{"compound": "orthorhombic BaCuScTeSe2", "space_group": "Cmcm, no. 63", "method": "r2SCAN+rVV10 shifted to the HSE06 gap", "n_a(589 nm)": 3.23, "refractive index along the b axis at 589 nm": 3.08, "index of refraction along c at a wavelength of 589 nm": 3.69}
{"compound": "amorphous Al48Li35Si17 oxide", "method": "r2SCAN+rVV10", "remark": "a learned potential made the glass; this method failed its lab check; its conductivities tend to be low", "κ_AF at 100 K [W/m·K]": 0.546, "κ_AF at 150 K [W/m·K]": 0.820, "κ_AF at 200 K [W/m·K]": 1.02, "κ_AF at 250 K [W/m·K]": 1.16, "κ_AF at 400 K [W/m·K]": 1.40, "κ_AF at 500 K [W/m·K]": 1.48}
{"compound": "monoclinic FeAlO4", "space_group": "P2_1/c, no. 14", "system": "fixed RuAlO4 cell", "method": "HSE12s", "calculated bandgap [eV]": 0.00}
{"compound": "interface between Ta (110) and ZnO (10−10)", "lab value": "Ta on ZnO: Schottky barrier for electrons = 0.3 eV (300 K, n-type; average where reported values spread)", "method": "r2SCAN+rVV10 with HSE06 band edges", "Φ_Bn [eV]": -0.26}
{"compound": "cubic SrCr3Ti4O12", "space_group": "Im-3, no. 204", "method": "r2SCAN+U", "EFG V_zz (Sr) [×10²¹ V/m²]": 0.00, "EFG V_zz (Cr) [×10²¹ V/m²]": 1.34, "asymmetry parameter of the electric field gradient at Cr": 0.35, "abs(C_Q) for Cr [MHz]": 4.87, "maximum chromium nuclear quadrupole resonance (NQR) frequency [MHz]": 2.48, "EFG V_zz (Ti) [×10²¹ V/m²]": -0.54}
{"compound": "tetragonal Pd5Zn4Al", "space_group": "P4/mmm, no. 123", "method": "DFT (r2SCAN)", "stiffness matrix element C11 [GPa]": 222, "stiffness matrix element C12 [GPa]": 115, "stiffness matrix element C13 [GPa]": 149, "stiffness matrix element C33 [GPa]": 179, "stiffness matrix element C44 [GPa]": 86.2, "stiffness matrix element C66 [GPa]": 62.4}
{"compound": "monoclinic SrBi2O4", "space_group": "C2/m, no. 12", "system": "O self-interstitial (O_i), in the growth regime where the defect forms most readily", "method": "r2SCAN+rVV10 with HSE06 band edges", "E_form (E_F at midgap) [eV]": 1.25}
{"compound": "Ag2ZnO2", "space_group": "P43212", "method": "DFT (r2SCAN)", "E above hull [meV/atom]": 12, "cohesive energy (E_coh) [eV atom⁻¹]": 3.31, "ρ_calc [g/cm3]": 7.36}
{"compound": "tetragonal YCuOSe", "space_group": "P4/nmm, no. 129", "system": "O antisite on the Se site (O_Se)", "method": "hybrid DFT (HSE06)", "transition level ε(0/2-) measured from the VBM [eV]": 1.59, "transition level ε(0/2-) measured down from the CBM [eV]": 0.84}
{"compound": "tetragonal ordered Mg0.5Hg0.5S", "space_group": "I4_1/amd, no. 141", "method": "DFT-LDA", "lowest q = 0 optical phonon frequency ν_opt (minus sign if imaginary) [1/cm]": 47.26}
{"compound": "CsTa6S8", "space_group": "P-6", "method": "r2SCAN with the coupling to phonons", "Sommerfeld constant γ from r2SCAN [mJ/(mol K²)]": 6.57}
{"compound": "orthorhombic KCuZrS3", "space_group": "Cmcm, no. 63", "system": "S-site N (N_S), frac. coords [0, 0.38, 0.55], Wyckoff symbol 8f", "method": "r2SCAN with HSE06 band edges", "transition level ε(0/-) measured from the VBM [eV]": 0.01, "transition level ε(0/-) measured down from the CBM [eV]": 1.48}